First-principles data

Calculations on Cd1 Cs4 Pb2 Zn1 in C2/m with r2SCAN yield a cell volume of 747.7 Å³, a number of formula units Z of 2 and a volume per atom of 46.73 Å³.
With r²SCAN+rVV10, we obtain for La2SnO4 in P212121 a volume of the conventional unit cell of 497.0 Å³ and a number of atoms in the cell of 28.